Computed values

Compound, Symmetry, Case, Method, Remark, Result
Pt2NiGe (platinum nickel germanide), I4/mcm, -, r2SCAN, -, "optical dielectric constant (real part, 633 nm) 5.2; imaginary part of the dielectric function at 633 nm 46"
hexagonal BaTiS3, P63/mmc, -, HSE06+SOC, -, "largest principal hole effective mass 1.2 m0; m*_DOS,h 0.76 m0; Nv at 300 K 1.7e+19 cm^-3"
ZrCu2Ge2, I4/mmm, -, OFR2, -, ΔHf -0.31 eV/atom
Zn(0001) coating on ZnO(11−20), -, -, r²SCAN+rVV10, this method failed a lab check: a work of adhesion's change between two substrates, ideal work of separation 0.94 J/m^2; work of adhesion (capped at twice the metal surface energy) 0.94 J/m^2; θc 51 °
PdNiGeSi(010), Pmc21, 5.9 Å film, PBEsol, -, DOS within ~0.2 eV of EF 0.491 states/eV per atom
La4TiPS2, P2/m, -, HSE06, -, theoretical E_gap 0.00 eV
ammonium beryllium phosphate, Pna21, p-type transport, HSE06+SOC, -, "Seebeck coefficient (1e+18 cm⁻³ doping, 900 K) 802 μV/K; Seebeck coefficient (1e+19 cm⁻³ doping, 900 K) 603 μV/K; Seebeck coefficient (1e+20 cm⁻³ doping, 900 K) 405 μV/K; Seebeck coefficient (1e+21 cm⁻³ doping, 900 K) 208 μV/K"
Sc5Rh4Ir, P4/mmm, -, r2SCAN, -, modulus of rigidity (G) 66.3 GPa; E 174 GPa; Poisson ratio (ν) 0.31; ρ_calc 8.32 g/cm3; K 157 GPa; universal anisotropic index 0.02
olivine magnesium orthogermanate, -, "N at the O position (NO), site 4c at 0.41 0.25 0.29", r²SCAN with HSE06 band edges, -, emission FWHM at 300 K for hole capture in charge state -1 0.68 eV
Ti2AlInN (titanium aluminum indium nitride), P2/c, 2 + 2 superlattice, PBEsol, -, ΔHf -0.95 eV/atom
NaAlGe (sodium aluminum germanide), P4/nmm, -, r2SCAN, -, worst-axis ρ0λ 912 ×10⁻¹⁶ Ω m²
Nb2PdPt6 intermetallic, C2/m, -, r2SCAN, -, worst-axis ρ0λ 22.9 ×10⁻¹⁶ Ω m²
KTlO (potassium thallium oxide), C2/m, -, HSE06, -, me* 0.39 m0
monoclinic AlNbO4, C2/m, -1.5% uniaxial strain along [010], HSE06, -, theoretical E_gap 5.17 eV
CrRhF6 (chromium rhodium fluoride), P-31c, -, HSE06, -, theoretical E_gap 3.74 eV
Ag6ZnSn intermetallic, P-1, -, r2SCAN, -, avg. Bader vol. (Ag) 18.4 Å³; avg. Bader vol. (Zn) 15.4 Å³; avg. Bader vol. (Sn) 21.1 Å³
SrNi4B4, P42/n, -, r2SCAN, -, spectral extent of optical hyperbolicity 0.00 eV; ⟨ε2^inter⟩ (800–2500 nm) 33
Hf2Pd3Au, P4mm, -, r2SCAN, -, "optical dielectric constant (real part, 633 nm) 7.1; imaginary part of the dielectric function at 633 nm 7.2"
In4Al3P3As4, Cm, "Ge at the Al position (GeAl) (site 2 of 3), 1 in 9", r²SCAN+D3(BJ)-ATM, doubtful: it includes the strain energy of another functional's geometry, energy of substitution 1.98 eV
Ir2CuTa intermetallic, Fm-3m, -, PBEsol, -, wavenumber of the lowest-lying optical phonon at the Brillouin zone centre (negative if imaginary) 156.0 cm-1
Ca2Pt6Si3, P31m, "Sn substituting for Si, 1 in 9", PBEsol, -, DOS within ~0.4 eV of EF 0.401 states/eV per atom
Y3RhPt2Ga2Sn, Amm2, -, r2SCAN, -, ⟨ε2^inter⟩ (800–2500 nm) 23
La4N3H, R-3m, -, r2SCAN, -, ΔHf -1.29 eV/atom
ZrRuPtZn intermetallic, F-43m, -, r2SCAN, -, unscreened free-carrier plasma energy ħω_p 2.45 eV; energy of the lowest plasmon mode 14.84 eV; opaque-surface solar absorptance α_sol 44 %; luminous transmittance T_lum for a 10 nm thin film 27 %; ⟨ε2^inter⟩ (800–2500 nm) 46